crystal & space group & theory & result \\
\hline
Heusler Co2NbAl & Fm-3m & r2SCAN & conventional cell volume 209.1 Å³; number of atoms in the cell 16 \\
GaGeBi$_2$ & Fm$\bar{3}$m, #225 & PBEsol & unit-cell volume 387.8 Å³; number of formula units Z 4 \\